First-principles data

monoclinic GaCa2GeP (P21/m) was studied in r2SCAN+SOC (remark: The undoped crystal's own electrons and holes change the coefficient by 10 μV/K or more up to 10¹⁹ per cm³ at 300 K, up to 10¹⁹ at 600 K and up to 10²⁰ at 900 K, and the second set's often at heavier doping and lower temperature too. Those values hang on the gap, and on giving electrons and holes the same relaxation time. r2SCAN usually makes a gap too narrow. HSE06 gives these bands a gap of 0.34 eV), where its S (undoped, third-best conducting axis, 600 K) equals 10 μV K⁻¹ and its S (undoped, third-best conducting axis, 900 K) equals 19 μV K⁻¹.
Within HSE06+SOC, cubic RhAsSe (P213) is found to have a S_undoped(900 K) of 419 μV K⁻¹.
monoclinic IrBr3 (C2/m) was studied in r2SCAN+SOC, where its intrinsic thermopower along the most conductive direction at 900 K equals -188 μV K⁻¹, its S (undoped, second-best conducting axis, 900 K) equals -704 μV K⁻¹ and its S (undoped, third-best conducting axis, 900 K) equals 358 μV K⁻¹.
Within r2SCAN+SOC, monoclinic Ag2SiSe3 (Cc) is found to have a S_undoped(900 K) of -701 μV K⁻¹.
Within r2SCAN+SOC, tetragonal Al3AgAs2Se2 (P-4m2) is found to have a Seebeck tensor component S_aa at 900 K without doping of -606 μV K⁻¹ and an undoped thermopower at 900 K with ∇T along c of -793 μV K⁻¹.
monoclinic In3BiS4 (Cc) was studied in HSE06+SOC, where its S_undoped(600 K) equals -715 μV K⁻¹ and its S_undoped(900 K) equals -528 μV K⁻¹.
tetragonal Ag5PO4Te (P4/nmm) was studied in HSE06+SOC, where its Seebeck tensor component S_aa at 900 K without doping equals 176 μV K⁻¹ and its undoped thermopower at 900 K with ∇T along c equals -721 μV K⁻¹.
CaAgSb (Pnma) was studied in HSE06+SOC, where its S_undoped(300 K) equals 251 μV K⁻¹, its S_undoped(600 K) equals 97 μV K⁻¹ and its S_undoped(900 K) equals 41 μV K⁻¹.
Bi2Sn3Se6 (R-3m) was studied in r2SCAN+SOC (remark: The undoped crystal's own electrons and holes change the coefficient by 10 μV/K or more up to 10¹⁹ per cm³ at 300 K, up to 10²⁰ at 600 K and up to 10²⁰ at 900 K, and the second set's often at heavier doping and lower temperature too. Those values hang on the overlap, and on giving electrons and holes the same relaxation time. r2SCAN can close a real gap. HSE06 gives these bands a gap of 0.06 eV), where its Seebeck tensor component S_aa at 300 K without doping equals 62 μV K⁻¹, its Seebeck tensor component S_aa at 600 K without doping equals 68 μV K⁻¹ and its Seebeck tensor component S_aa at 900 K without doping equals 59 μV K⁻¹.
CuAu-ordered GaAs0.5P0.5 was studied in HSE06+SOC, where its S_undoped(900 K) equals -162 μV K⁻¹.
rhombohedral SnInCo3S2 (R-3m) was studied in r2SCAN+SOC (remark: The undoped crystal's own electrons and holes change the coefficient by 10 μV/K or more up to 10¹⁹ per cm³ at 300 K, up to 10²⁰ at 600 K and up to 10²¹ at 900 K, and the second set's often at heavier doping and lower temperature too. Those values hang on the gap, and on giving electrons and holes the same relaxation time. r2SCAN usually makes a gap too narrow. HSE06 gives these bands a gap of 0.62 eV), where its Seebeck tensor component S_aa at 300 K without doping equals 165 μV K⁻¹, its Seebeck tensor component S_aa at 600 K without doping equals 66 μV K⁻¹, its Seebeck tensor component S_aa at 900 K without doping equals 27 μV K⁻¹, its undoped thermopower at 300 K with ∇T along c equals 122 μV K⁻¹, its undoped thermopower at 600 K with ∇T along c equals 74 μV K⁻¹ and its undoped thermopower at 900 K with ∇T along c equals 40 μV K⁻¹.